According to r2SCAN, Sc5IrIn4 (P4/mmm, tetragonal) ((001) biaxial strain, ε = -0.5%) has a V/N of 21 Å^3/atom. According to r2SCAN, Sr5Pd2Ge (I4/mcm, tetragonal) has a V/N of 32 Å^3/atom.